Simulation summary

LiPr₂Se₃H (space group Immm, no. 71) by MACE-MPA-0 (machine-learned potential) -> VRH shear modulus G 32.53 GPa, aggregate Young's modulus Y (VRH) 83.29 GPa, polycrystalline Poisson's ratio ν (Hill average) 0.280, aggregate compressional wave velocity VP 4.297 km s⁻¹, S-wave velocity of the polycrystalline material 2.374 km s⁻¹, ΘD (elastic) 282.6 K
Sr₂Cu₃O₅ (space group Immm, no. 71) by r2SCAN -> effective mass of holes in the b direction 0.95 m0, c-axis hole effective mass 1.3 m0, mh* along a 25 m0
BiAsO4 (space group I41/a) by HSE06 -> formation energy from the elements -1.29 eV atom⁻¹ [measured: BiAsO4 (phase not stated): formation enthalpy -795.21 kJ/mol (298.15 K)]
RuO4 (space group C2/c) by HSE06 -> calculated direct gap Eg^dir 3.72 eV, calculated band gap with SOC 3.67 eV